Computed values

Compound	Space group	Theory	Result
In3AlBi4	P-43m	r²SCAN	conventional cell volume 295.1 Å³; number of formula units Z 1; volume per atom 36.89 Å³
Ti2Se3S	Pm	r2SCAN+rVV10	conventional cell volume 128.5 Å³; number of atoms in the cell 6